DFT (r2SCAN) predicts that the bismuth tungsten oxide Bi2WO6 [Pca21] (calculated at 300 K) has a median group velocity v_g of the heat carriers in the direction of maximum thermal conductivity of 1.6 km s⁻¹ and a median phonon lifetime (heat-carrying modes, κ_max direction) of 1.8 ps. DFT (r2SCAN) predicts that Sr5O13P3 [P63/m] (calculated at 300 K) has a median v_g of heat-carrying phonons of 2.8 km s⁻¹. DFT (r2SCAN) gives ScCuOTe [P4/nmm] (calculated at 300 K) a median v_g (heat carriers, lowest-κ direction) of 2.1 km s⁻¹ and a median lifetime of the phonons responsible for heat conduction along the hardest heat-flow direction of 6.1 ps. DFT (r2SCAN) gives AgLa2P2O [C2/m] (calculated at 600 K) a median v_g (heat carriers, lowest-κ direction) of 1.5 km s⁻¹ and a median lifetime of the phonons responsible for heat conduction along the hardest heat-flow direction of 5.8 ps. r2SCAN+rVV10 gives 3R-MoSeS [R3m] (at 600 K) a median group velocity v_g of the heat carriers in the direction of maximum thermal conductivity of 2.7 km s⁻¹ and a median phonon lifetime (heat-carrying modes, κ_max direction) of 15 ps. r2SCAN+rVV10 gives Y2Se2S [Immm] (at 600 K) a median v_g (heat carriers, lowest-κ direction) of 1.8 km s⁻¹ and a median lifetime of the phonons responsible for heat conduction along the hardest heat-flow direction of 16 ps. DFT (r2SCAN) predicts that the lead uranium oxide PbUO4 [Pbcm] (calculated at 300 K) has a median group velocity v_g of the heat carriers in the direction of maximum thermal conductivity of 1.6 km s⁻¹ and a median phonon lifetime (heat-carrying modes, κ_max direction) of 1.1 ps. r2SCAN+rVV10 gives RhSiTe3 [R-3] (calculated at 600 K) a median group velocity v_g of the heat carriers in the direction of maximum thermal conductivity of 2.1 km s⁻¹ and a median phonon lifetime (heat-carrying modes, κ_max direction) of 26 ps.